Calculations on MnSnO$_{4}$ (manganese tin oxide) (space group I$\bar{4}$m2, no. 119) with r2SCAN+U (remark: without LO-TO splitting) yield a maximum zone-center phonon frequency (no LO-TO splitting) of 790 cm^-1. Calculations on the (010) face of NaCaMn$_{2}$(HPO$_{4}$)$_{2}$(PO$_{4}$) (space group C2/c, no. 15) (top layer a half-occupied layer of H$_{4}$O$_{4}$, then Na) with r2SCAN+U yield a surface energy σ of 0.64 J/m^2. With HSE06+D3, we obtain for Mg2CdI6 (space group C2/m) (at 8 GPa) a first-shell Mg bond distance (max.) of 2.802 Å and a volumetric change of -22.72 %. With r2SCAN with HSE06 band edges, we obtain for a Ru dopant on a Zr site (Ru$_{Zr}$) in tetragonal ZrO$_{2}$ (remark: further charges may be stable) a PL FWHM (300 K, hole capture, initial charge -1) of 0.68 eV. With r2SCAN with HSE06 band edges, we obtain for an Ag interstitial (Ag$_{i}$) in beta-Ga$_{2}$O$_{3}$ (space group C2/m, no. 12) a zero-phonon energy for electron capture at a centre of charge +2 of 3.02 eV, a relaxation energy for electron capture in charge state +2 of 0.70 eV, a luminescence peak if a centre of charge +2 captures an electron radiatively of 2.32 eV and an emission linewidth at 300 K for electron capture by the +2 charge state of 0.56 eV. With r²SCAN, we obtain for Pd$_{8}$AgGa$_{2}$ intermetallic (space group C2/m, no. 12) a Pd 4d projected DOS at the Fermi level (states/eV per Pd atom) of 0.42, an Ag 4d projected DOS at the Fermi level (states/eV per Ag atom) of 0.054, a Ga 4s projected DOS at the Fermi level (states/eV per Ga atom) of 0.097 and a Ga 4p projected DOS at the Fermi level (states/eV per Ga atom) of 0.21. With r2SCAN + SOC, we obtain for MnNi$_{2}$Al$_{5}$ intermetallic (space group I4/mmm, no. 139) an orbital moment of Ni for c-axis magnetisation of 0.005 μ_B and an orbital contribution to the Ni magnetic moment with spins oriented along the a axis of 0.002 μ_B. With HSE06, we obtain for Na2TlNbSe4 (space group Fmm2) a theoretical energy band gap of 2.17 eV. Calculations on Cd$_{2}$C$_{3}$ (cadmium carbide) (space group C2/m, no. 12) with LAK yield an enthalpy of formation of 0.70 eV/atom. Calculations on a Li dopant on a Ca site (Li$_{Ca}$) in Ca$_{2}$PdO$_{4}$ (calcium palladium oxide) (space group Pbam, no. 55) (atomic chemical potentials pinned by the products of host decomposition) with r2SCAN with HSE06 band edges (remark: further charges may be stable) yield an energy of defect formation with the Fermi level at the gap centre of 0.91 eV. With r2SCAN+U, we obtain for Nd8Cr7RhO24 (space group P-1) a shear elastic modulus of 93 GPa and a Young's modulus E of 242 GPa. With r2SCAN+rVV10, we obtain for CuAuAsP3 (space group P-1) a cell volume per atom of 17.8 Å^3/atom.